DFT results

Zr2NiGe2 in C2/m | r2SCAN | permittivity at 633 nm (ε1): 4.4 | permittivity at 633 nm (ε2): 22
Ca8Mg2Rh in C2/m | r2SCAN | permittivity at 633 nm (ε1): -7.4 | permittivity at 633 nm (ε2): 6.8
hexagonal GaNiHf in P-62m, No. 189 | r2SCAN | permittivity at 633 nm (ε1): 13 | permittivity at 633 nm (ε2): 26
rhombohedral RhZnSr3O6 in R-3c, No. 167 | r2SCAN | permittivity at 633 nm (ε1): 3.9 | permittivity at 633 nm (ε2): 0.89